r2SCAN+rVV10 run on C22H18N4O6 in P-1, triclinic finished: 2p orbital population per C atom (occupied states) = 2.6, mean energy of the filled carbon 2p states measured from the valence band edge = -5.09 eV, 1s orbital population per H atom (occupied states) = 0.6, mean energy of the filled hydrogen 1s states measured from the valence band edge = -6.25 eV, 2p orbital population per O atom (occupied states) = 4.6, mean energy of the filled oxygen 2p states measured from the valence band edge = -3.37 eV